MgS/ZnSTe (Te content 56.25%), pseudomorphic on GaAs(001) by HSE06 + spin-orbit coupling => conduction band offset ΔEc (positive if lower in MgS) -0.199 eV, valence band offset ΔEv (positive if lower in ZnS₀.₄₃₇₅Te₀.₅₆₂₅) -2.353 eV, theoretical bandgap of MgS 4.534 eV, theoretical bandgap of ZnS₀.₄₃₇₅Te₀.₅₆₂₅ 1.982 eV
SiGe (Ge content 25%)/SiGe (Ge content 50%), pseudomorphic on Si₀.₅Ge₀.₅(110) by HSE06 + spin-orbit coupling => conduction band offset ΔEc (positive if lower in Si₀.₇₅Ge₀.₂₅) 0.156 eV, valence band offset ΔEv (positive if lower in Si₀.₅Ge₀.₅) -0.155 eV, theoretical bandgap of Si₀.₇₅Ge₀.₂₅ 0.990 eV, theoretical bandgap of Si₀.₅Ge₀.₅ 0.991 eV